Within VASP (PBEsol with hybrid band edges), 10^17.9 cm⁻³ Al-doped Ge–50 at.% Si grown at a temperature of 750 °C (remark: an upper limit) is found to have a log10 of the compensating charge per cm³ of 12.

AgIn [P-3m1] was studied in DFT (PBEsol), where its lowest optical phonon at the zone centre (negative if imaginary) equals 36.69 cm⁻¹.

Within DFT (PBEsol), HfWC [P3m1] (remark: doubtful) is found to have a resistivity from phonons at 300 K (in the basal plane) of 93.19 μΩ cm, a resistivity from phonons at 300 K (along c) of 86.68 μΩ cm, an electron-phonon coupling constant λ of 0.206 and an electrons' mean free path at 300 K of 5.532 nm.

RbDy2CuSe4 [Cmcm] was studied in hybrid DFT (HSE06) (remark: 4f levels left out), where its calculated band gap equals 1.73 eV.

Within Boltzmann equation in r2SCAN, K2Na3TlO4 [Pnnm] (temperature: 300) is found to have a mean width of the phonons, as a share of their frequency, in r2SCAN at 300 K of 12.3 %.

Within DFT (r2SCAN), CsKCd3O4 [Cm] (remark: without LO-TO splitting) is found to have a highest zone-center phonon of 545 cm-1.

Within DFT (PBE), TiMn2 [Fd-3m] is found to have a density of 6.87 g/cm³, an energy above competing phases of 14 meV/atom, a cohesive energy of 4.61 eV/atom and a states at Fermi level of 1.04 per eV per atom.

Within PET-OMat-S (machine-learned potential), IrCuAl2 [P4/mmm] (remark: without LO-TO splitting) is found to have a highest zone-center phonon of 370 cm-1.

Within MEAM (force field), Co3Pd [C2/m] is found to have a shear modulus (Hill average) of 130.9 GPa, a Young's modulus (Hill average) of 337.7 GPa, a Poisson's ratio (Hill average) of 0.290, a longitudinal speed of sound in a polycrystal of 6.782 km/s, a transverse speed of sound in a polycrystal of 3.689 km/s and an elastic Debye temperature of 531.9 K.

HfZr2SnO8 [P-1] was studied in rSCAN, where its electron effective mass equals 0.57 m_e.

Within r2SCAN+U, TiF3 [C2/c] is found to have a magnetic moment of 0.25 μB/atom.

Within DFT (r2SCAN), BaMnBeAs2 [I-4m2] is found to have a magnetic moment of 0.00 μB/atom.

Within DFT (r2SCAN), Co9Pt [Amm2] is found to have a formation energy of -0.01 eV/atom.

TlLaO2 [Fd-3m] was studied in DFT (r2SCAN), where its magnetic moment equals 0.00 μB/atom.

An ultrathin sheet of hexagonal graphite (C) (1L) was studied in rev-vdW-DF2, where its cleavage energy equals 0.36 J/m2.

Li11Sm3Os2 [P4/mmm] was studied in DFT (r2SCAN), where its volume equals 21.9 Å³/atom.